With r2SCAN, we obtain for CaZnGa3 [I-4m2] a shortest Ga–Ga distance of 2.46 Å, a nearest-neighbour Zn–Ga distance of 2.57 Å and a nearest-neighbour Ca–Ga distance of 3.20 Å.

Calculations on Ti2NbSi [Cmcm] with r2SCAN yield a nearest-neighbour Ti–Si distance of 2.55 Å and a nearest-neighbour Nb–Si distance of 2.67 Å.

With r²SCAN+rVV10, we obtain for TlEu₂Se₃ [Immm] a nearest-neighbour Eu–Se distance of 2.97 Å and a nearest-neighbour Tl–Se distance of 3.01 Å.

With r²SCAN+rVV10, we obtain for Cs₄Ag₂BiSb [Amm2] a nearest-neighbour Ag–Sb distance of 2.69 Å, a nearest-neighbour Ag–Bi distance of 2.77 Å, a shortest Cs–Cs distance of 3.87 Å and a nearest-neighbour Cs–Ag distance of 3.88 Å.

With r²SCAN+rVV10, we obtain for Rb₅LiO₂Te [P4/mmm] a nearest-neighbour Li–O distance of 1.77 Å, a nearest-neighbour Rb–O distance of 2.81 Å and a nearest-neighbour Rb–Te distance of 3.71 Å.

Calculations on CaRuGe₂ [P2₁/m] with r2SCAN yield a nearest-neighbour Ru–Ge distance of 2.40 Å and a nearest-neighbour Ca–Ge distance of 3.12 Å.

Calculations on Ru₅Ir [P-62m] with r2SCAN yield a shortest Ru–Ru distance of 2.65 Å and a nearest-neighbour Ru–Ir distance of 2.66 Å.

Calculations on Ti₆Ta₂Nb [Ibam] with r2SCAN yield a shortest Ta–Ta distance of 2.74 Å, a shortest Ti–Ti distance of 2.76 Å and a nearest-neighbour Ti–Nb distance of 2.80 Å.

Calculations on Na₄SnO₄ [P-1] with r2SCAN yield a nearest-neighbour Sn–O distance of 1.95 Å and a nearest-neighbour Na–O distance of 2.30 Å.

With r2SCAN, we obtain for La₂Co₃NiAs₄ [P-4m2] a nearest-neighbour Co–As distance of 2.35 Å, a nearest-neighbour Ni–As distance of 2.46 Å and a nearest-neighbour La–As distance of 3.16 Å.

Calculations on C₄H₂₀N₄O₆P₂Zn [P2₁/c] with r²SCAN+rVV10 yield a nearest-neighbour H–O distance of 0.98 Å, a nearest-neighbour N–H distance of 1.02 Å, a nearest-neighbour H–C distance of 1.09 Å, a nearest-neighbour P–O distance of 1.51 Å and a nearest-neighbour N–Zn distance of 2.12 Å.

With r²SCAN+rVV10, we obtain for K₂HoScTe₄ [P2/m] a nearest-neighbour Sc–Te distance of 2.97 Å, a nearest-neighbour Ho–Te distance of 3.05 Å and a nearest-neighbour K–Te distance of 3.43 Å.